DFT results

With DFT-r2SCAN, we obtain for η-Mo4Co2C (100) (top layer a half layer of Mo, then Mo) an electron work function of 3.83 eV.
With DFT-r2SCAN, we obtain for Y4ZrN5 (31-2) in C2/m an electron work function of 1.86 eV.
With DFT-r2SCAN, we obtain for BaCuP (10-11) in P63/mmc an electron work function of 2.01 eV.
Calculations on Y3Sc7 (010) in C2/m (film 4.7 angstroms in thickness) with DFT (LDA) yield an electron work function of 2.93 eV.
With DFT-r2SCAN, we obtain for PrAuIn (10-10) in P-62m (top layer Pr, then Au) an electron work function of 3.17 eV.
With DFT-r2SCAN, we obtain for BaRu2Ge2 (111) in Fddd (top layer Ba, then Ge) an electron work function of 2.93 eV.
With DFT-r2SCAN, we obtain for Cr3N2 (10-10) in R-3c (top layer Cr3N2, then Cr3N2) an electron work function of 3.90 eV.
Calculations on the (10-14) surface of Y3Cu2Al7 in R-3m with DFT-r2SCAN yield an electron work function of 3.43 eV.
Calculations on ScRu2Bi (110) in Fm-3m (film 9.1 angstroms in thickness) with mBEEF yield an electron work function of 4.07 eV.
With DFT-r2SCAN, we obtain for the (100) surface of MgB2C in Amm2 an electron work function of 3.12 eV.
With DFT-r2SCAN, we obtain for the (100) surface of Sr2Ru2Ge2N in C2/m (ending in half a plane of N over Sr) an electron work function of 2.36 eV.
With DFT-r2SCAN, we obtain for the (0001) surface of Sc3Ru3GeP2 in P-62m (ending in Ru3P2 over Sc3Ge) an electron work function of 4.90 eV.
Calculations on ScCuGe (100) in F-43m with DFT-r2SCAN yield an electron work function of 3.71 eV.
With DFT-r2SCAN, we obtain for η-MgZn2 (0001) (top layer 3 Zn, then Mg) an electron work function of 4.58 eV.
With DFT-r2SCAN, we obtain for LaRh3 (10-10) in P63/mmc an electron work function of 3.25 eV.
With DFT-r2SCAN, we obtain for the (100) surface of Fe5CoGe6 in P2/m (ending in half a plane of Fe over FeGe3) an electron work function of 4.13 eV.